{"formula": "MnCo3Ni12", "sg": "P4/mmm, No. 123", "xc": "MEAM (force field)", "elastic constant C44 [GPa]": 119.6, "Poisson's ratio (Hill average)": 0.300, "longitudinal speed of sound in a polycrystal [km/s]": 5.924, "transverse speed of sound in a polycrystal [km/s]": 3.166, "elastic Debye temperature [K]": 472.5}
{"formula": "HfPd4Au3", "sg": "I4/mmm, No. 139", "xc": "r2SCAN meta-GGA", "shear modulus [GPa]": 47.5, "Young's modulus [GPa]": 130, "Poisson ratio": 0.37, "density [g/cm³]": 15.1, "hydrostatic bulk modulus [GPa]": 170, "universal anisotropy index": 0.38}
{"formula": "GaP(110)/cubic LaAlO3(110) junction", "xc": "r²SCAN+rVV10", "work of separation [J/m²]": 1.57, "shortest distance across [Å]": 1.96, "interface dipole [eV]": 1.70}
{"formula": "Ga5As3S3", "sg": "Cm, No. 8", "case": "(110)-oriented surface", "xc": "r²SCAN+rVV10", "remark": "may be polar", "surface energy [J/m2]": 0.87}
{"formula": "scandium sesquitelluride", "sg": "Fddd, No. 70", "case": "p-type conduction", "xc": "r²SCAN+SOC", "remark": "The undoped crystal's own electrons and holes change the coefficient by 10 μV/K or more up to 10¹⁹ per cm³ at 300 K, up to 10²⁰ at 600 K and up to 10²⁰ at 900 K, and the second set's often at heavier doping and lower temperature too. Those values, of which some even have their sign reversed, hang on the overlap, and on giving electrons and holes the same relaxation time. r2SCAN can close a real gap. HSE06 gives these bands a gap of 0.26 eV", "Seebeck coefficient at 900 K (doping 1e+18 per cm³) [μV/K]": -12, "Seebeck coefficient at 900 K (doping 1e+19 per cm³) [μV/K]": -3, "Seebeck coefficient at 900 K (doping 1e+20 per cm³) [μV/K]": 67}
{"formula": "Ag2MnAlS4", "sg": "I-4, No. 82", "xc": "r2SCAN meta-GGA", "net moment [μB/atom]": 0.50}
{"formula": "LaInGeS4", "sg": "P21, No. 4", "xc": "r²SCAN+rVV10 and r²SCAN", "remark": "signs depend on the cell's orientation", "piezoelectric strain coefficient (d14) [pC/N]": -2.9, "piezoelectric strain coefficient (d16) [pC/N]": 15.1, "piezoelectric strain coefficient (d21) [pC/N]": -4.4, "piezoelectric strain coefficient (d22) [pC/N]": -1.9, "piezoelectric strain coefficient (d23) [pC/N]": 9.7, "piezoelectric strain coefficient (d25) [pC/N]": -6.7}
{"formula": "MnCrTiO6", "sg": "P42nm", "xc": "r²SCAN+SOC", "spin magnetisation [T]": 0.66}